We ran DFT-r2SCAN on monoclinic BaN10Si7 (Pc) (at 600 K) and found that its κL along a in a single 100 nm grain is 3.1 W/m-K, its lattice thermal conductivity κL of an individual 100 nm crystallite along the b axis is 3.2 W/m-K and its c-axis lattice thermal conductivity of a single 100 nm grain is 4.5 W/m-K.